Computed values

Calculations on Ti4NbIn3 in I4/mmm with r2SCAN meta-GGA yield a r2SCAN electron-phonon resistivity at 300 K in the lowest-resistivity direction, including any SOC correction of 47.82 μΩ·cm. Calculations on ScZr2C3 in C2/m with r2SCAN meta-GGA yield a r2SCAN electron-phonon resistivity at 300 K in the lowest-resistivity direction, including any SOC correction of 9.57 μΩ·cm.